Calculated properties

Formula; Space group; Method; Remark; Magnetic moment [μB/formula unit]
CePd2In; P6_3/mmc, hexagonal; r2SCAN meta-GGA; the magnetic order is undecided; 1.07